Compound	Method	Barrier against return [eV]
knock-on displacement of Cd in GaSb at a strain of −2%	PBEsol with the dimer method	0.191